Computed values

Formula & Space group & Case & Theory & Result \\
\hline
Ti0.975Ce0.025O2 & Pbca & statistically disordered mixed crystal & HSE06 & band gap from the valence band maximum to the conduction band edge near k = (0.32, 0.04, 0) 4.07 eV; band gap from the valence band maximum to the conduction band edge near k = (0.47, 0.05, 0) 4.15 eV; band gap from the valence band maximum to the conduction band edge near k = (0.44, 0.46, 0) 4.19 eV \\
CuIn0.233Sc0.767O2 & R-3m & statistically disordered mixed crystal & HSE06 & E_c(k) − E_VBM at zone-boundary k = (0.5, 0, 0.5) 3.77 eV \\